DFT results

Compound & Space group & Theory & V/N [Å³ per atom] \\
\hline
BaSrYH7 & Cm, no. 8 & r²SCAN+rVV10 & 13.9 \\